First-principles data

formula, space group, case, theory, remark, result
Ni4Pd4Pt, No. 139, "(110) facet, 11.3 Å film", HSE06, -, calculated band-gap energy 0.0 eV
MoS2 on HfSSe, -, -, r²SCAN+rVV10 with HSE06 band edges, -, conduction band step from HfSSe to MoS2 0.618 eV
SrPtAl, Pnma, -, r²SCAN, -, Im ε_inter at ħω = 3 eV 8.0; Im ε_inter at ħω = 5 eV 4.5
Ti4CuAg, P4/mmm, on the lattice of Ti4AuAg, PBEsol+DMFT, -, largest persistent d-electron local moment in the paramagnet 0.120 μ_B; maximum short-time (τ = 0) d-shell moment 1.691 μ_B; quasiparticle mass renormalisation 1.169
ZnCdSeS, No. 160, -, Boltzmann equation in r²SCAN+rVV10, -, "off-diagonal share of the lattice thermal conductivity at 300 K from r2SCAN Boltzmann transport 2.00 %; highest-to-lowest directional ratio of lattice thermal conductivity κ_l at 300 K obtained by solving the BTE with r2SCAN force constants 1.06; lattice thermal conductivity along the least conductive direction at 300 K (BTE, r2SCAN) 5.04 W/(m K); average phonon linewidth-to-frequency ratio at 300 K from the Boltzmann transport equation with r2SCAN 3.10 %; mean phonon thermal conductivity κ_ph at 300 K calculated using r2SCAN with van der Waals corrections 5.1 W/(m K)"
AlGa3InAs5, No. 160, -, r²SCAN+D3(BJ)+SOC, -, formation energy from the elements -0.4 eV/atom
BaMg2Au2, I4/mmm, -, PBEsol with spin–orbit coupling, -, intraband plasma frequency Ω_p 4.4 eV; Fermi-surface rms of the electron group velocity 0.61 ×10⁶ m/s; total density of states at E_F (spin up + spin down) 0.49 per eV per atom; total e–ph coupling constant 0.31; λ_tr 0.31; phonon energy at which the cumulative transport electron-phonon coupling reaches half its total 8.3 meV
Sc2GeTe4, No. 12, "neutral vacancy on the Te sublattice, site 4i at 0.12 0 0.46, Te-rich", r²SCAN+rVV10, -, E_f 2.9 eV
Al3Fe4Si, No. 123, -, r²SCAN, doubtful: it relaxed to a cell whose proportions differ from the given one's by over 8%, electronic density of states near the Fermi level (within about 0.2 eV) 0.604 states/eV per atom; spin polarisation in the vicinity of the Fermi level -26.68 %; G_VRH 100.2 GPa; Hill-averaged Young's modulus 249.3 GPa; second-order elastic constant C11 307.8 GPa; second-order elastic constant C12 108.7 GPa
Al4Co5W, No. 123, -, r²SCAN, -, per-atom electron population of the occupied W(5d) states 5.0; occupied W 5d band center relative to the Fermi level -3.18 eV; per-atom electron population of the occupied Co(3d) states 8.0; occupied Co 3d band center relative to the Fermi level -2.31 eV; per-atom electron population of the occupied Al(3p) states 2.4; occupied Al 3p band center relative to the Fermi level -4.46 eV
SnGe4Te5, Immm, 119Sn Mössbauer spectrum, r²SCAN+rVV10, -, Sn isomer shift δ (vs. CaSnO3 or SnO2) 3.35 mm/s; quadrupolar splitting for Sn 0.34 mm/s; Sn-site V_zz -4.11 ×10²¹ V/m²
TiInF5, No. 71, -, r²SCAN+U, -, maximum Pockels coefficient r_max 0.00 pm/V; (n³r)_max 0.00 pm/V; largest n³r divided by the dielectric constant along the field 0.00 pm/V